## TaMoB2 (Amm2)
r2SCAN results
total spin moment per formula unit: 0.00 μB

## Na2Fe5O9 (P-3m1)
r2SCAN results
total spin moment per formula unit: 0.00 μB

## AgAlGeSe4 (I-4)
r²SCAN+rVV10 results
total magnetic moment: 0.00 μB/formula unit

## MgGe(BO3)2 (R-3)
r2SCAN results
magnetic moment: 0.00 μB per formula unit

## Hf4AlC2N (P6_3mc)
r2SCAN results
net moment: 0.00 μB/formula unit

## MnSnF4 (I4_1md)
r²SCAN+U results
total magnetic moment: 0.00 μB/formula unit

## PdCo2B (Cmcm)
r2SCAN results
remark: another spin order may be lower
total magnetic moment: 2.97 μB per formula unit

## GdLuO3 (R3c)
r2SCAN results
total magnetic moment: 0.00 μB/formula unit

## Tl2Cr3TaO8 (R-3m)
r2SCAN results
total spin moment: 0.00 μB/formula unit

## K3TaO4 (P2/c)
r²SCAN+rVV10 results
net moment: 0.00 μB/formula unit

## MnGa2Si3 (P21/c)
r2SCAN results
magnetic moment per formula unit: 0.00 μB

## Rh2Ir2Si3Sb (P2_1/c)
r2SCAN results
total spin moment: 0.00 μB per formula unit